Simulation summary

| formula | symmetry | functional | magnitude of the HSE06 bandgap deformation potential aV [eV] |
|---|---|---|---|
| rhombohedral K3Na2Se4I | R-3m, No. 166 | derived from HSE06 under pressure (with r2SCAN+rVV10's cells and pressures) | 0.06 |